{"formula": "film of P63/mmc Ti2AlN(0001) on P63/m Si3N4(10-10)", "xc": "r²SCAN+rVV10", "shortest distance across [Å]": 2.05, "interface dipole [eV]": -0.53}
{"formula": "Tl4PoBr2", "sg": "I-42d, #122", "xc": "r²SCAN+rVV10", "quadrupole coupling size (Br) [MHz]": 10.1, "highest NQR line (Br) [MHz]": 5.15}
{"formula": "lithium thallium uranium chloride LiTl2UCl6", "sg": "P21/c, #14", "xc": "r²SCAN+U", "sizes of spin moments (with spin-orbit coupling, U) [μB]": 2.60, "net spin moment (with spin-orbit coupling) [μB per formula unit]": 2.90}
{"formula": "NbMnRuGe", "sg": "F-43m", "xc": "r²SCAN", "electrons per atom (filled shells, Nb 4d)": 4.1, "band centre from the Fermi level (filled shells, Nb 4d) [eV]": -3.53, "electrons per atom (filled shells, Mn 3d)": 6.1, "band centre from the Fermi level (filled shells, Mn 3d) [eV]": -1.56, "electrons per atom (filled shells, Ru 4d)": 7.4, "band centre from the Fermi level (filled shells, Ru 4d) [eV]": -3.33}
{"formula": "Cd2Al2SiGeN6", "sg": "P1, #1", "xc": "HSE", "density [g/cm³]": 5.494, "mean distance to the nearest neighbour [Å]": 1.872, "lattice constant a [Å]": 5.122, "lattice constant b [Å]": 5.614, "lattice constant c [Å]": 5.616, "mean distance from Si to its 4 nearest neighbours [Å]": 1.757}
{"formula": "Sc2CoCu2", "sg": "I4/mmm", "xc": "r²SCAN", "absorption of a small sphere in water (400 to 700 nm) [μm²/μm³]": 14, "absorption of a small sphere in water (700 to 1350 nm) [μm²/μm³]": 7.5}
{"formula": "C10H9Br4N3Pt", "sg": "P21/m, #11", "xc": "r²SCAN+rVV10 shifted to the HSE06 gap", "refractive index at 589 nm (at 24° from a)": 2.08, "refractive index at 589 nm (along b)": 2.25, "refractive index at 589 nm (at 46° from c)": 2.82}
{"formula": "K3RbSnGeAs4", "sg": "P1, #1", "xc": "vdW-DF2", "hole mass (harmonic mean over directions) [m_e]": 1.282}
{"formula": "RaZrO3", "sg": "Pm-3m", "xc": "r²SCAN", "remark": "doubtful: two programs disagree under PBEsol", "formation energy [eV/atom]": -3.52}
{"formula": "magnesium zinc beryllium telluride Mg2ZnBeTe4", "sg": "I-42m, #121", "xc": "HSE", "complexity factor of the holes in HSE06": 0.9, "hole mass in HSE06, in the lightest direction [mₑ]": 0.60, "hole mass in HSE06, in the heaviest direction [mₑ]": 0.80, "least vertical distance from the holes' band to the next, near its edge, in HSE06 [eV]": 0.06, "assured complexity factor of the holes in HSE06": 0.9, "assured density-of-states mass of the holes in HSE06 [mₑ]": 0.59}
{"formula": "Tl2Ni(SeO3)2", "sg": "C2/m", "xc": "r²SCAN+U+rVV10", "nearest neighbours (Se–O) [Å]": 1.69, "nearest neighbours (Ni–O) [Å]": 1.97, "nearest neighbours (Tl–O) [Å]": 2.48}
{"formula": "Sc4MgFe", "sg": "F-43m", "xc": "r²SCAN", "electrons outside the atoms per formula unit": 0.42}
{"formula": "cesium gadolinium beryllium fluoride CsGdBeF6", "sg": "P21/m, #11", "xc": "r²SCAN", "other spins edge below the valence band top [eV]": 0.20, "other spins edge above the conduction band bottom [eV]": 1.55}
{"formula": "zircon-type ScAsO4", "case": "Sc vacancy hopping, ion charge: 3, path: the easiest", "xc": "HSE06 on a learned potential's paths", "migration barrier [eV]": 1.83}
{"formula": "TaNi5", "sg": "F-43m", "case": "+2.4% uniaxial strain along [111]", "xc": "PET-MAD-S 1.6 (machine-learned potential)", "volume [Å³/atom]": 11.7}
{"formula": "Lu3C2H", "sg": "Immm, #71", "xc": "r²SCAN", "interband ε2 (3 eV)": 8.9, "interband ε2 (5 eV)": 5.3}
{"formula": "Ca-Zn-Sn compound Ca2ZnSn2", "sg": "C2/m, #12", "xc": "r²SCAN", "field gradient Vzz (Zn) [×10²¹ V/m²]": -2.06, "field gradient's asymmetry (Zn)": 0.19, "quadrupole coupling size (Zn) [MHz]": 6.06, "highest NQR line (Zn) [MHz]": 1.81}
{"formula": "Na2SeO3", "sg": "P21/c", "xc": "r²SCAN", "elastic constant (C11) [GPa]": 65.4, "elastic constant (C12) [GPa]": 26.1, "elastic constant (C13) [GPa]": 24.4, "elastic constant (C22) [GPa]": 81.7, "elastic constant (C23) [GPa]": 21.6, "elastic constant (C33) [GPa]": 56.2}
{"formula": "silver bismuth telluride AgBiTe2", "sg": "R3m, #160", "xc": "HSE", "remark": "doubtful: it relaxed to a cell whose proportions differ from the given one's by over 8%", "theoretical band gap [eV]": 1.19, "experiment": "AgBiTe2 (rocksalt (B1), Fm-3m): band gap = 0.3 eV"}
{"formula": "Hf-V-In compound Hf2VIn", "sg": "P4/mmm, #123", "xc": "SCAN+rVV10", "density of states within about 0.2 eV of the Fermi level [states/eV per atom]": 0.961, "mean Fermi velocity [10⁵ m/s]": 3.058}
{"formula": "TaMoAs4", "sg": "Cm", "xc": "r²SCAN", "shear modulus [GPa]": 88.6, "Young's modulus [GPa]": 221, "Poisson ratio": 0.25, "density [g/cm³]": 9.09, "hydrostatic bulk modulus [GPa]": 142, "universal anisotropy index": 0.46}
{"formula": "magnesium molybdenum silicide MgMo2Si2", "sg": "P4/mbm, #127", "case": "O_{i}⁰, supercell size: 30 atoms", "xc": "DFT-LDA", "density of states within about 0.4 eV of the Fermi level [states/eV per atom]": 0.334}
{"formula": "iron cobalt germanide Fe4CoGe2", "sg": "R-3m, #166", "xc": "r²SCAN + SOC", "magnetic anisotropy constant [MJ/m³]": -0.23, "magnetic anisotropy energy [meV per magnetic atom]": -0.025, "spin magnetisation [T]": 1.52}
{"formula": "lanthanum nickel iron oxide La4NiFe3O12", "sg": "P-1, #2", "xc": "r²SCAN+U", "electrons per atom (filled shells, Fe 3d)": 5.6, "band centre from the Fermi level (filled shells, Fe 3d) [eV]": -6.01, "electrons per atom (filled shells, O 2p)": 5.0, "band centre from the Fermi level (filled shells, O 2p) [eV]": -2.95}